With DFT (r2SCAN), we obtain for rhombohedral Y₃MgN in R3̄c an interband ε_2 at 3 eV of 11 and an interband ε_2 at 5 eV of 4.3.

Calculations on La2RhIrB2N2 in P-4m2 with DFT (r2SCAN) yield an interband ε_2 at 0.5 eV of 6.0, an interband ε_2 at 0.75 eV of 5.2, an interband ε_2 at 1 eV of 3.8, an interband ε_2 at 1.25 eV of 6.0, an interband ε_2 at 1.5 eV of 7.7 and an interband ε_2 at 2 eV of 13.

With DFT (r2SCAN), we obtain for tetragonal YHf₄Ir₅ in P4/mmm an interband ε_2 at 3 eV of 11 and an interband ε_2 at 5 eV of 15.

With DFT (r2SCAN), we obtain for tetragonal LaYbSn in I4/mmm an interband ε_2 at 3 eV of 10 and an interband ε_2 at 5 eV of 6.0.

Calculations on hexagonal La₃IrGa₃Si₂ in P6̄2m with DFT (r2SCAN) yield an interband ε_2 at 3 eV of 20 and an interband ε_2 at 5 eV of 7.7.

Calculations on tetragonal CsCo₂S₂ in I4/mmm with DFT (r2SCAN) yield an interband ε_2 at 3 eV of 1.9 and an interband ε_2 at 5 eV of 5.6.

Calculations on cubic Rh₂Ge in Fm3̄m with DFT (r2SCAN) yield an interband ε_2 at 0.5 eV of 28, an interband ε_2 at 0.75 eV of 17, an interband ε_2 at 1 eV of 14, an interband ε_2 at 1.25 eV of 12, an interband ε_2 at 1.5 eV of 12 and an interband ε_2 at 2 eV of 8.7.

With DFT (r2SCAN), we obtain for Li15Ge4 in I-43d an interband ε_2 at 0.5 eV of 18, an interband ε_2 at 0.75 eV of 13, an interband ε_2 at 1 eV of 11, an interband ε_2 at 1.25 eV of 12, an interband ε_2 at 1.5 eV of 17 and an interband ε_2 at 2 eV of 12.

Calculations on Hf8Pd3Cu in P4/mmm with DFT (r2SCAN) yield an interband ε_2 at 3 eV of 16 and an interband ε_2 at 5 eV of 9.9.

Calculations on cubic La₂AgSn in Fm3̄m with DFT (r2SCAN) yield an interband ε_2 at 3 eV of 12 and an interband ε_2 at 5 eV of 8.3.

Calculations on hexagonal CaCo₂Ga₉ in P6/mmm with DFT (r2SCAN) yield an interband ε_2 at 0.5 eV of 8.9, an interband ε_2 at 0.75 eV of 14, an interband ε_2 at 1 eV of 25, an interband ε_2 at 1.25 eV of 37, an interband ε_2 at 1.5 eV of 37 and an interband ε_2 at 2 eV of 36.

Calculations on tetragonal YIn₂Sn in P4/mmm with DFT (r2SCAN) yield an interband ε_2 at 0.5 eV of 84, an interband ε_2 at 0.75 eV of 64, an interband ε_2 at 1 eV of 39, an interband ε_2 at 1.25 eV of 26, an interband ε_2 at 1.5 eV of 25 and an interband ε_2 at 2 eV of 26.

With DFT (r2SCAN), we obtain for tetragonal Y₂NiCu₃Ge₄ in P4̄m2 an interband ε_2 at 3 eV of 13 and an interband ε_2 at 5 eV of 11.

Calculations on tetragonal ordered CaIn₀.₅Ga₀.₅ in P4/mmm with DFT (r2SCAN) yield an interband ε_2 at 3 eV of 8.6 and an interband ε_2 at 5 eV of 4.8.

Calculations on cubic La₃AcH₈ in Pm3̄m with DFT (r2SCAN) yield an interband ε_2 at 0.5 eV of 0.31, an interband ε_2 at 0.75 eV of 0.06, an interband ε_2 at 1 eV of 0.05, an interband ε_2 at 1.25 eV of 0.03, an interband ε_2 at 1.5 eV of 0.35 and an interband ε_2 at 2 eV of 9.7.

Calculations on cubic RhZn₆ in Fm3̄m with DFT (r2SCAN) yield an interband ε_2 at 0.5 eV of 90, an interband ε_2 at 0.75 eV of 80, an interband ε_2 at 1 eV of 39, an interband ε_2 at 1.25 eV of 23, an interband ε_2 at 1.5 eV of 12 and an interband ε_2 at 2 eV of 19.

Calculations on LaNiP in I41md with DFT (r2SCAN) yield an interband ε_2 at 3 eV of 9.0 and an interband ε_2 at 5 eV of 8.3.

Calculations on Sr4Ag3Bi8 in P-4m2 with r2SCAN+rVV10 yield an interband ε_2 at 0.5 eV of 111, an interband ε_2 at 0.75 eV of 50, an interband ε_2 at 1 eV of 24, an interband ε_2 at 1.25 eV of 12, an interband ε_2 at 1.5 eV of 7.1 and an interband ε_2 at 2 eV of 4.5.

With DFT (r2SCAN), we obtain for Pt in Fm-3m an interband ε_2 at 3 eV of 10 and an interband ε_2 at 5 eV of 4.3.

With DFT (r2SCAN), we obtain for tetragonal Ba₂Ag₃ZnIn₄ in P4̄m2 an interband ε_2 at 3 eV of 6.8 and an interband ε_2 at 5 eV of 4.6.

With DFT (r2SCAN), we obtain for SrIrPdAl5 in Imm2 an interband ε_2 at 3 eV of 9.6 and an interband ε_2 at 5 eV of 6.9.

With DFT (r2SCAN), we obtain for tetragonal Ca₂ZnAl₇ in P4mm an interband ε_2 at 3 eV of 24 and an interband ε_2 at 5 eV of 4.0.

Calculations on tetragonal LaPdZnGe₂ in I4̄m2 with DFT (r2SCAN) yield an interband ε_2 at 0.5 eV of 3.3, an interband ε_2 at 0.75 eV of 17, an interband ε_2 at 1 eV of 44, an interband ε_2 at 1.25 eV of 35, an interband ε_2 at 1.5 eV of 23 and an interband ε_2 at 2 eV of 16.

With DFT (r2SCAN), we obtain for Zr3CuO in Cmcm an interband ε_2 at 3 eV of 11 and an interband ε_2 at 5 eV of 8.1.

With DFT (r2SCAN), we obtain for monoclinic Sr₂PtAgZn₆ in C2/m an interband ε_2 at 3 eV of 5.8 and an interband ε_2 at 5 eV of 4.2.

With DFT (r2SCAN), we obtain for monoclinic Y₄NiAl in P2₁/m an interband ε_2 at 3 eV of 11 and an interband ε_2 at 5 eV of 5.6.

Calculations on hexagonal BaSrNi₄Si₂ in P6̄m2 with DFT (r2SCAN) yield an interband ε_2 at 3 eV of 7.5 and an interband ε_2 at 5 eV of 4.5.

With DFT (r2SCAN), we obtain for rhombohedral Ba₂Mg₃Ag in R3̄m an interband ε_2 at 3 eV of 5.2 and an interband ε_2 at 5 eV of 2.7.

With DFT (r2SCAN), we obtain for YZr3Rh4 in R-3m an interband ε_2 at 0.5 eV of 80, an interband ε_2 at 0.75 eV of 60, an interband ε_2 at 1 eV of 39, an interband ε_2 at 1.25 eV of 29, an interband ε_2 at 1.5 eV of 26 and an interband ε_2 at 2 eV of 19.

With DFT (r2SCAN), we obtain for tetragonal NbPd₁₂Cu₃ in P4/mmm an interband ε_2 at 0.5 eV of 105, an interband ε_2 at 0.75 eV of 111, an interband ε_2 at 1 eV of 63, an interband ε_2 at 1.25 eV of 40, an interband ε_2 at 1.5 eV of 35 and an interband ε_2 at 2 eV of 20.

With DFT (r2SCAN), we obtain for orthorhombic La₂NiIr₂ in Immm an interband ε_2 at 0.5 eV of 62, an interband ε_2 at 0.75 eV of 46, an interband ε_2 at 1 eV of 31, an interband ε_2 at 1.25 eV of 27, an interband ε_2 at 1.5 eV of 28 and an interband ε_2 at 2 eV of 26.

Calculations on orthorhombic ordered ScSe₀.₂₅S₀.₇₅ in Cmmm with DFT (r2SCAN) yield an interband ε_2 at 0.5 eV of 22, an interband ε_2 at 0.75 eV of 52, an interband ε_2 at 1 eV of 28, an interband ε_2 at 1.25 eV of 15, an interband ε_2 at 1.5 eV of 8.5 and an interband ε_2 at 2 eV of 4.7.